Calculated properties

compound & symmetry & theory & formation enthalpy [eV atom⁻¹] \\
\hline
Mn₃Tl₉LiF₂₄ & Pmm2, No. 25 & r2SCAN+U & -2.3 \\
Be₂Os₄Si₃ & I4mm, No. 107 & r2SCAN & -0.4 \\